B₂Ba₂MgS₆ (C2/m, monoclinic), electron transport / HSE06 + SOC / Seebeck coefficient at 600 K and a carrier concentration of 1e+18 cm⁻³: -610 uV/K / Seebeck coefficient at 600 K and a carrier concentration of 1e+19 cm⁻³: -412 uV/K / Seebeck coefficient at 600 K and a carrier concentration of 1e+20 cm⁻³: -218 uV/K / Seebeck coefficient at 600 K and a carrier concentration of 1e+21 cm⁻³: -59 uV/K
B₂K₃O₆Y (Pnnm, orthorhombic), electron transport / r²SCAN + SOC / Seebeck coefficient at 600 K and a carrier concentration of 1e+18 cm⁻³: -513 uV/K / Seebeck coefficient at 600 K and a carrier concentration of 1e+19 cm⁻³: -317 uV/K / Seebeck coefficient at 600 K and a carrier concentration of 1e+20 cm⁻³: -139 uV/K
strontium gold scandium selenide (SrAuScSe₃) (P2₁/m, monoclinic), electron transport / HSE06 + SOC / Seebeck coefficient at 600 K and a carrier concentration of 1e+18 cm⁻³: -439 uV/K / Seebeck coefficient at 600 K and a carrier concentration of 1e+19 cm⁻³: -318 uV/K / Seebeck coefficient at 600 K and a carrier concentration of 1e+20 cm⁻³: -141 uV/K
ordered CdSiAs₁.₅P₀.₅ (C2, monoclinic), free holes / r²SCAN + SOC / Seebeck coefficient at 600 K and a carrier concentration of 1e+18 cm⁻³: 553 uV/K / Seebeck coefficient at 600 K and a carrier concentration of 1e+19 cm⁻³: 363 uV/K / Seebeck coefficient at 600 K and a carrier concentration of 1e+20 cm⁻³: 214 uV/K / Seebeck coefficient at 600 K and a carrier concentration of 1e+21 cm⁻³: 112 uV/K
Sr2MgWO6 (Fm-3m), electrons / r²SCAN + SOC / Seebeck coefficient at 600 K and a carrier concentration of 1e+18 cm⁻³: -780 uV/K / Seebeck coefficient at 600 K and a carrier concentration of 1e+19 cm⁻³: -582 uV/K / Seebeck coefficient at 600 K and a carrier concentration of 1e+20 cm⁻³: -384 uV/K / Seebeck coefficient at 600 K and a carrier concentration of 1e+21 cm⁻³: -187 uV/K
SrZnPF (P4/nmm), holes / r²SCAN + SOC (remark: The undoped crystal's own electrons and holes change the coefficient by 10 μV/K or more up to 10¹⁸ per cm³ at 900 K, and the second set's often at heavier doping and lower temperature too. Those values hang on the gap, and on giving electrons and holes the same relaxation time. r2SCAN usually makes a gap too narrow. HSE06 gives these bands a gap of 1.69 eV) / Seebeck coefficient at 600 K and a carrier concentration of 1e+18 cm⁻³: 688 uV/K / Seebeck coefficient at 600 K and a carrier concentration of 1e+19 cm⁻³: 490 uV/K / Seebeck coefficient at 600 K and a carrier concentration of 1e+20 cm⁻³: 292 uV/K / Seebeck coefficient at 600 K and a carrier concentration of 1e+21 cm⁻³: 97 uV/K
Hf(SO4)2 (Pnma), electrons / r²SCAN + SOC / Seebeck coefficient at 600 K and a carrier concentration of 1e+18 cm⁻³: -722 uV/K / Seebeck coefficient at 600 K and a carrier concentration of 1e+19 cm⁻³: -523 uV/K / Seebeck coefficient at 600 K and a carrier concentration of 1e+20 cm⁻³: -325 uV/K / Seebeck coefficient at 600 K and a carrier concentration of 1e+21 cm⁻³: -131 uV/K
cesium platinum hydride (Cs₂PtH₄) (P4₂/mnm, tetragonal), free holes / HSE06 + SOC (remark: The holes are so heavy that they may hop rather than move in bands, which the calculation assumes) / Seebeck coefficient at 600 K and a carrier concentration of 1e+18 cm⁻³: 812 uV/K / Seebeck coefficient at 600 K and a carrier concentration of 1e+19 cm⁻³: 613 uV/K / Seebeck coefficient at 600 K and a carrier concentration of 1e+20 cm⁻³: 415 uV/K / Seebeck coefficient at 600 K and a carrier concentration of 1e+21 cm⁻³: 212 uV/K
zinc tin telluride (Zn₂SnTe₄) (P-42m, tetragonal), electron transport / HSE06 + SOC / Seebeck coefficient at 600 K and a carrier concentration of 1e+18 cm⁻³: -184 uV/K / Seebeck coefficient at 600 K and a carrier concentration of 1e+19 cm⁻³: -205 uV/K / Seebeck coefficient at 600 K and a carrier concentration of 1e+20 cm⁻³: -84 uV/K
Ba₂F₂O₉Ti₄ (C2/m, monoclinic), free holes / HSE06 + SOC (remark: The holes are so heavy that they may hop rather than move in bands, which the calculation assumes) / Seebeck coefficient at 600 K and a carrier concentration of 1e+18 cm⁻³: 826 uV/K / Seebeck coefficient at 600 K and a carrier concentration of 1e+19 cm⁻³: 627 uV/K / Seebeck coefficient at 600 K and a carrier concentration of 1e+20 cm⁻³: 429 uV/K / Seebeck coefficient at 600 K and a carrier concentration of 1e+21 cm⁻³: 228 uV/K
AuO₈RbS₂ (P-1, triclinic), free holes / HSE06 + SOC / Seebeck coefficient at 600 K and a carrier concentration of 1e+18 cm⁻³: 732 uV/K / Seebeck coefficient at 600 K and a carrier concentration of 1e+19 cm⁻³: 534 uV/K / Seebeck coefficient at 600 K and a carrier concentration of 1e+20 cm⁻³: 336 uV/K / Seebeck coefficient at 600 K and a carrier concentration of 1e+21 cm⁻³: 147 uV/K
Ag2AlBSe4 (I-4), electrons / HSE06 + SOC / Seebeck coefficient at 600 K and a carrier concentration of 1e+18 cm⁻³: -353 uV/K / Seebeck coefficient at 600 K and a carrier concentration of 1e+19 cm⁻³: -170 uV/K / Seebeck coefficient at 600 K and a carrier concentration of 1e+20 cm⁻³: -52 uV/K
potassium lead oxide (K₂Pb₂O₃) (I2₁3, cubic), electron transport / HSE06 + SOC / Seebeck coefficient at 600 K and a carrier concentration of 1e+18 cm⁻³: -512 uV/K / Seebeck coefficient at 600 K and a carrier concentration of 1e+19 cm⁻³: -316 uV/K / Seebeck coefficient at 600 K and a carrier concentration of 1e+20 cm⁻³: -146 uV/K / Seebeck coefficient at 600 K and a carrier concentration of 1e+21 cm⁻³: -50 uV/K
C₁₂H₂₄MgO₂ (P-1, triclinic), electron transport / r²SCAN + SOC / Seebeck coefficient at 600 K and a carrier concentration of 1e+18 cm⁻³: -728 uV/K / Seebeck coefficient at 600 K and a carrier concentration of 1e+19 cm⁻³: -530 uV/K / Seebeck coefficient at 600 K and a carrier concentration of 1e+20 cm⁻³: -332 uV/K / Seebeck coefficient at 600 K and a carrier concentration of 1e+21 cm⁻³: -134 uV/K
C₈H₄O₄Sn (C2, monoclinic), free holes / HSE06 + SOC (remark: The holes are so heavy that they may hop rather than move in bands, which the calculation assumes) / Seebeck coefficient at 600 K and a carrier concentration of 1e+18 cm⁻³: 756 uV/K / Seebeck coefficient at 600 K and a carrier concentration of 1e+19 cm⁻³: 557 uV/K / Seebeck coefficient at 600 K and a carrier concentration of 1e+20 cm⁻³: 358 uV/K / Seebeck coefficient at 600 K and a carrier concentration of 1e+21 cm⁻³: 150 uV/K
Lu3TlC (Pm-3m), electrons / HSE06 + SOC / Seebeck coefficient at 600 K and a carrier concentration of 1e+18 cm⁻³: -54 uV/K / Seebeck coefficient at 600 K and a carrier concentration of 1e+19 cm⁻³: -58 uV/K / Seebeck coefficient at 600 K and a carrier concentration of 1e+20 cm⁻³: -79 uV/K / Seebeck coefficient at 600 K and a carrier concentration of 1e+21 cm⁻³: -43 uV/K
Sb₂Se₃ (P2₁/m, monoclinic), free holes / HSE06 + SOC / Seebeck coefficient at 600 K and a carrier concentration of 1e+18 cm⁻³: 398 uV/K / Seebeck coefficient at 600 K and a carrier concentration of 1e+19 cm⁻³: 243 uV/K / Seebeck coefficient at 600 K and a carrier concentration of 1e+20 cm⁻³: 85 uV/K / Seebeck coefficient at 600 K and a carrier concentration of 1e+21 cm⁻³: 63 uV/K
α-NbO₅P, electron transport / HSE06 + SOC / Seebeck coefficient at 600 K and a carrier concentration of 1e+18 cm⁻³: -790 uV/K / Seebeck coefficient at 600 K and a carrier concentration of 1e+19 cm⁻³: -592 uV/K / Seebeck coefficient at 600 K and a carrier concentration of 1e+20 cm⁻³: -395 uV/K / Seebeck coefficient at 600 K and a carrier concentration of 1e+21 cm⁻³: -207 uV/K
ZnTaO3F (P-1), electrons / HSE06 + SOC / Seebeck coefficient at 600 K and a carrier concentration of 1e+18 cm⁻³: -717 uV/K / Seebeck coefficient at 600 K and a carrier concentration of 1e+19 cm⁻³: -519 uV/K / Seebeck coefficient at 600 K and a carrier concentration of 1e+20 cm⁻³: -322 uV/K / Seebeck coefficient at 600 K and a carrier concentration of 1e+21 cm⁻³: -135 uV/K
C4H14F5N2Sc (Ibam), electrons / r²SCAN + SOC / Seebeck coefficient at 600 K and a carrier concentration of 1e+18 cm⁻³: -818 uV/K / Seebeck coefficient at 600 K and a carrier concentration of 1e+19 cm⁻³: -620 uV/K / Seebeck coefficient at 600 K and a carrier concentration of 1e+20 cm⁻³: -421 uV/K / Seebeck coefficient at 600 K and a carrier concentration of 1e+21 cm⁻³: -219 uV/K
As₄HfNi₂Pd₂TiZr (Pm, monoclinic), free holes / HSE06 + SOC / Seebeck coefficient at 600 K and a carrier concentration of 1e+18 cm⁻³: -3 uV/K / Seebeck coefficient at 600 K and a carrier concentration of 1e+19 cm⁻³: -2 uV/K / Seebeck coefficient at 600 K and a carrier concentration of 1e+20 cm⁻³: 9 uV/K / Seebeck coefficient at 600 K and a carrier concentration of 1e+21 cm⁻³: 45 uV/K
InMo3Se3 (P63/m), holes / r²SCAN + SOC (remark: The undoped crystal's own electrons and holes change the coefficient by 10 μV/K or more up to 10²⁰ per cm³ at 300 K, up to 10²⁰ at 600 K and up to 10²⁰ at 900 K, and the second set's often at heavier doping and lower temperature too. Those values, of which some even have their sign reversed, hang on the overlap, and on giving electrons and holes the same relaxation time. r2SCAN can close a real gap. HSE06 gives these bands no gap) / Seebeck coefficient at 600 K and a carrier concentration of 1e+18 cm⁻³: 1 uV/K / Seebeck coefficient at 600 K and a carrier concentration of 1e+20 cm⁻³: 1 uV/K / Seebeck coefficient at 600 K and a carrier concentration of 1e+21 cm⁻³: -16 uV/K
calcium silver tin sulfide (CaAg₂SnS₄) (I-42m, tetragonal), electron transport / r²SCAN + SOC / Seebeck coefficient at 600 K and a carrier concentration of 1e+18 cm⁻³: -421 uV/K / Seebeck coefficient at 600 K and a carrier concentration of 1e+19 cm⁻³: -230 uV/K / Seebeck coefficient at 600 K and a carrier concentration of 1e+20 cm⁻³: -83 uV/K
barium magnesium fluoride (Ba₆Mg₇F₂₆) (Immm, orthorhombic), free holes / r²SCAN + SOC (remark: The holes are so heavy that they may hop rather than move in bands, which the calculation assumes) / Seebeck coefficient at 600 K and a carrier concentration of 1e+18 cm⁻³: 767 uV/K / Seebeck coefficient at 600 K and a carrier concentration of 1e+19 cm⁻³: 568 uV/K / Seebeck coefficient at 600 K and a carrier concentration of 1e+20 cm⁻³: 370 uV/K / Seebeck coefficient at 600 K and a carrier concentration of 1e+21 cm⁻³: 172 uV/K